Computed values

TlBO2 (P41), B 1s core level, reference: ZrB2, in space group 191 | r²SCAN | binding energy EB (E_VBM = 0): 189.47 eV | shift in binding energy: 1.57 eV | core-level binding energy shift due to initial-state effects: -1.08 eV | final-state contribution to the CLS: 2.65 eV
1T-ZrSe2 (P-3m1), Zr 3d5/2 core level | HSE06 | binding energy EB (E_VBM = 0): 179.45 eV
spinel nickel orthogermanate, nickel 2p3/2 core state | HSE06 | binding energy EB (E_VBM = 0): 851.56 eV
Li8TaNb7O24 (R3), Ta 4f core level, reference: tantalum, in space group 229 | r²SCAN | binding energy EB (E_VBM = 0): 23.08 eV | shift in binding energy: 1.48 eV | core-level binding energy shift due to initial-state effects: -0.37 eV | final-state contribution to the CLS: 1.85 eV